DFT results

We ran r²SCAN on Al5Sb3Te3 in Pmm2, No. 25 and found that its maximum thickness-mode coupling k_t² for longitudinal bulk acoustic waves is 0.3 %, its maximum longitudinal piezoelectric strain coefficient is 2.1 pC/N, its e_33,max is 0.15 C/m², its maximum e31,f is 0.09 C/m², its maximum piezoelectric voltage constant g_33 is 22.2 mV m/N and its largest ratio of the squared effective piezoelectric coefficient e31,f to the absolute permittivity is 0.1 GPa.